First-principles data

Task: estimate the r²SCAN+rVV10 result for CaMgBi2 in P4/nmm.
Answer: states at the Fermi level 0.24 per eV per atom

Task: estimate the DFT-r2SCAN result for Ba3Al2Si4 in C2/m.
Answer: states at the Fermi level 0.053 per eV per atom